crystal & space group & system & functional & result & measured \\
\hline
cubic KSrNbTcO$_6$ & F-43m & - & r2SCAN+rVV10 & D$_{calc}$ 5.50 g cm⁻³; E$_{coh}$ 6.00 eV per atom & - \\
tetragonal Mn$_4$PtGa$_3$ & P4/mmm & - & r²SCAN & D$_{calc}$ 8.98 g cm⁻³; energy above the convex hull of competing phases -17 meV atom⁻¹; E$_{coh}$ 3.79 eV per atom; density of states at the Fermi level 0.28 per eV per atom & - \\
orthorhombic Ta$_3$NbSiTe$_4$ & Pbam & - & r2SCAN+rVV10 & D$_{calc}$ 8.25 g cm⁻³; energy above the convex hull of competing phases 0 meV atom⁻¹; E$_{coh}$ 5.79 eV per atom; density of states at the Fermi level 0.09 per eV per atom & - \\
cubic LaZrRh$_2$ & Pm-3m & - & r2SCAN+rVV10 & D$_{calc}$ 9.07 g cm⁻³; E$_{coh}$ 6.14 eV per atom; density of states at the Fermi level 0.79 per eV per atom & - \\
Ba3AsAt3 & I4132 & - & r²SCAN & D$_{calc}$ 5.43 g cm⁻³; energy above the convex hull of competing phases 0 meV atom⁻¹ & - \\
monoclinic KBiS$_2$ & C2/c & - & r2SCAN+rVV10 & D$_{calc}$ 4.48 g cm⁻³; energy above the convex hull of competing phases 52 meV atom⁻¹; E$_{coh}$ 3.31 eV per atom & - \\
chalcopyrite AgAlS$_2$ & - & - & r²SCAN & D$_{calc}$ 3.89 g cm⁻³; energy above the convex hull of competing phases -83 meV atom⁻¹; E$_{coh}$ 4.01 eV per atom & density = 3.94 g/cm³ (chalcopyrite) \\
(C4H4N2)(I2) & P-1 & - & r2SCAN+D4 & D$_{calc}$ 2.72 g cm⁻³ & - \\
manganite (MnO(OH)) & - & - & r2SCAN+U & D$_{calc}$ 4.28 g cm⁻³; energy above the convex hull of competing phases -18 meV atom⁻¹ & density = 4.3 g/cm³ (manganite, specific gravity) \\
ScV2Ga4 & I4/mmm & - & r²SCAN & D$_{calc}$ 6.45 g cm⁻³; energy above the convex hull of competing phases -66 meV atom⁻¹; E$_{coh}$ 4.04 eV per atom; density of states at the Fermi level 0.42 per eV per atom & - \\
trigonal Sb$_2$PoTe$_2$ & P-3m1 & - & r2SCAN+D4 & D$_{calc}$ 6.82 g cm⁻³; energy above the convex hull of competing phases 30 meV atom⁻¹ & - \\
cubic Sc$_2$OsPt & Fm-3m & - & r²SCAN & D$_{calc}$ 11.70 g cm⁻³; E$_{coh}$ 6.38 eV per atom; density of states at the Fermi level 0.21 per eV per atom & - \\
tetragonal TaRu & - & - & r²SCAN & D$_{calc}$ 14.89 g cm⁻³; energy above the convex hull of competing phases 76 meV atom⁻¹; E$_{coh}$ 7.48 eV per atom; density of states at the Fermi level 0.92 per eV per atom & density = 14.83 g/cm³ (L1_0) \\
tetragonal Sr$_2$FeSbO$_6$ & I4/m & - & r²SCAN & D$_{calc}$ 5.99 g cm⁻³; E$_{coh}$ 5.17 eV per atom & - \\
rock salt MgS & - & under biaxial strain of +1% in the (001) plane & GGA-PBEsol & D$_{calc}$ 2.657 g cm⁻³; average nearest-neighbor distance 2.576 Å; minimum first-shell distance around Mg 2.576 Å; maximum first-shell bond length around magnesium 2.615 Å; ε$_{zz}$ (z normal to the (001) plane) -0.529 % & unstrained MgS (cubic, Fm-3m): density = 2.68 g/cm³ (theoretical density) \\
tetragonal Sr$_3$PbS$_4$ & I4/mmm & - & r²SCAN & D$_{calc}$ 4.54 g cm⁻³; energy above the convex hull of competing phases 0 meV atom⁻¹; E$_{coh}$ 4.52 eV per atom & - \\
spinel Y$_2$CdS$_4$ & Fd-3m & - & r²SCAN & D$_{calc}$ 3.90 g cm⁻³; energy above the convex hull of competing phases -2 meV atom⁻¹; E$_{coh}$ 4.97 eV per atom & density = 3.94 g/cm³ (spinel, calculated from X-ray cell) \\
orthorhombic Mo$_5$P$_4$S & Amm2 & - & r²SCAN & D$_{calc}$ 7.31 g cm⁻³; E$_{coh}$ 5.10 eV per atom; density of states at the Fermi level 0.329 per eV per atom & - \\
AgPbSF & P63mc & - & r2SCAN+rVV10 & D$_{calc}$ 7.22 g cm⁻³; energy above the convex hull of competing phases 135 meV atom⁻¹; E$_{coh}$ 3.60 eV per atom & - \\
orthorhombic Au$_2$In$_4$GaAl & Amm2 & - & r²SCAN & D$_{calc}$ 8.80 g cm⁻³; energy above the convex hull of competing phases 95 meV atom⁻¹; E$_{coh}$ 3.03 eV per atom; density of states at the Fermi level 0.32 per eV per atom & - \\
rhombohedral Li$_8$SnO$_6$ & R-3 & - & r²SCAN & D$_{calc}$ 3.45 g cm⁻³; energy above the convex hull of competing phases -18 meV atom⁻¹; E$_{coh}$ 4.23 eV per atom & - \\
rhombohedral Ca$_2$Ni$_3$F$_{12}$ & R-3 & - & PBE+U & D$_{calc}$ 3.47 g cm⁻³ & - \\
Tl2SnTe5 & I4/mcm & - & r2SCAN+rVV10 & D$_{calc}$ 7.24 g cm⁻³; energy above the convex hull of competing phases -1 meV atom⁻¹; E$_{coh}$ 2.82 eV per atom & density = 7.54 g/cm³ (tetragonal, directly measured density) \\
triclinic Cs$_3$NiO$_2$(O$_2$)$_2$ & P-1 & - & r²SCAN & D$_{calc}$ 4.00 g cm⁻³; E$_{coh}$ 3.45 eV per atom & - \\